DFT results

1. 6R-PbI2 [R-3m, No. 166]: LDA unit cell volume (hexagonal axes, Z = 3) 355.4 Å³
2. barium aluminum selenide BaAl2Se4 [Cccm, No. 66]: r²SCAN volume of the conventional unit cell (Z = 4) 819.3 Å³
3. OsAsSe [P21/c]: r2SCAN+rVV10+SOC cell volume 212.3 Å³, number of formula units Z 4
4. NiAg3 [Pm-3m]: GGA-PBE cell volume 64.16 Å³, number of formula units Z 1
5. HfSnO4 [P21/m]: GGA-PBE unit cell volume 143.7 Å³, number of atoms in the cell 12
6. intermetallic Ti2V3Ru [P63/mmc, No. 194]: r²SCAN cell volume (12 atoms) 177.1 Å³, volume per atom 14.76 Å³
7. strontium tin telluride SrSn2Te3 [P-3m1, No. 164]: TM unit cell volume (Z = 1) 199.8 Å³, volume per atom 33.29 Å³
8. strontium zirconium titanium oxide Sr2ZrTiO6 [P4/mbm, No. 127]: GGA-PBE volume of the conventional unit cell 262.3 Å³, number of atoms in the cell 20
9. MoZr5C2N4 [P-6m2, No. 187]: PET-OMAD-S (machine-learned potential) unit cell volume 140.1 Å³, number of formula units Z 1
10. intermetallic CoPtNi2Al4 [I4mm, No. 107]: HSE cell volume V 197.2 Å³, number of formula units Z 2
11. intermetallic La2Mg4RhAg [Amm2, No. 38]: r²SCAN unit cell volume 388.3 Å³, number of atoms in the cell 16
12. AlRbI4O12 [C2, No. 5]: GGA-PBEsol unit cell volume 578.0 Å³, number of atoms in the cell 36, volume per atom 16.05 Å³
13. intermetallic LaZn5 [P6/mmm, No. 191]: r²SCAN unit-cell volume (Z = 1) 107.1 Å³
14. aluminum phosphide AlP [P42/mnm, No. 136]: PET-MAD-S 1.6 (machine-learned potential) unit cell volume 172.2 Å³, number of atoms in the cell 8
15. Cd3Ge2MgO6 [P4mm, No. 99]: rVV10 unit cell volume 182.1 Å³, number of formula units Z 1, volume per atom 15.18 Å³
16. Ta [R-3m, No. 166]: GGA-PBEsol unit-cell volume (hexagonal axes, 9 atoms) 163.4 Å³, volume per atom 18.15 Å³